| Compound | Space group | Method | Result | observed |
|---|---|---|---|---|
| ferric selenite (Fe₂(SeO₃)₃) | P6₃/m, #176 | PBE0 | ΔEf -1.11 eV per atom | Fe2(SeO3)3 (phase not stated): formation enthalpy = -1706.2 kJ/mol (298 K) |
| Bi₈Te₉ | R3̄m, #166 | HSE06 + SOC | intrinsic a-axis conductivity per unit relaxation time (σa/τ) at room temperature 13 ×10¹⁸ per Ω m s; intrinsic a-axis conductivity per unit relaxation time (σa/τ) at T = 600 K 16 ×10¹⁸ per Ω m s; intrinsic a-axis conductivity per unit relaxation time (σa/τ) at T = 900 K 20 ×10¹⁸ per Ω m s | - |
| NiO₆SnTe | P3̄1c, #163 | r2SCAN+U | Ni-projected mean phonon frequency 247 cm⁻¹; Sn-projected mean phonon frequency 200 cm⁻¹; Te-projected mean phonon frequency 263 cm⁻¹; O-projected mean phonon frequency 480 cm⁻¹ | - |
| ε-Ti2N | P42/mnm | DFT (r2SCAN) | ħω_ph at 50% of cumulative ρ(77 K) 26 meV | - |
| As₂O₉Zr₂ | C2/m, #12 | DFT (r2SCAN) | vibrational contribution to the free energy at 50 K 75 meV/atom; vibrational contribution to the free energy at 100 K 73 meV/atom; vibrational contribution to the free energy at 200 K 64 meV/atom; vibrational contribution to the free energy at 298 K 48 meV/atom; vibrational contribution to the free energy at 600 K -36 meV/atom; vibrational contribution to the free energy at 1000 K -201 meV/atom | - |
| La₁₂Mg₃Y | P4/mmm, #123 | DFT (r2SCAN) | smallest lanthanum–lanthanum separation d_min 3.62 Å; NN La–Mg separation 3.64 Å; NN La–Y separation 3.67 Å | - |
| B₄O₁₁Sc₂Sr₂ | P1̄, #2 | hybrid DFT (HSE06) | computed bandgap 6.47 eV | - |
| Ag₃La₂ScSn₄ | P4̄m2, #115 | DFT (r2SCAN) | 4d orbital population per Ag atom (occupied states) 9.8; silver 4d band centre (filled states only, Fermi level at zero) -5.46 eV; 5s orbital population per Sn atom (occupied states) 1.5; tin 5s band centre (filled states only, Fermi level at zero) -7.62 eV; 5p orbital population per Sn atom (occupied states) 3.1; tin 5p band centre (filled states only, Fermi level at zero) -2.66 eV | - |